Calculated properties

When Mn3GeI8 (space group R-3m) is calculated with r2SCAN+U+rVV10, the largest on-site spin moment (sphere-integrated) is 4.63 μB.